DFT results

a ZrB2/c-BN(001) stack was studied in r²SCAN, where its interface energy equals 4.00 J/m².
Within r²SCAN, an Al/GaSb(001) stack is found to have an interface energy of 0.85 J/m².
a Ni3Si/InGaP2(001) stack was studied in r²SCAN, where its interface energy equals 0.61 J/m².
a ZrPt3/Ga2AsSb(001) stack was studied in r²SCAN, where its interface energy equals 0.75 J/m².
Within r²SCAN, a Rh2Si/Si(001) stack, with Al segregation is found to have an interface energy of 0.16 J/m².
Within r²SCAN, HfW2 on 4H-SiC(000-1) is found to have an interface energy of 0.62 J/m².
an IrTe2/4H-SiC(000-1) stack was studied in r²SCAN, where its interface energy equals 1.00 J/m².
a NbAl3/ZnO(10-10) stack was studied in r²SCAN, where its interface energy equals -2.27 J/m².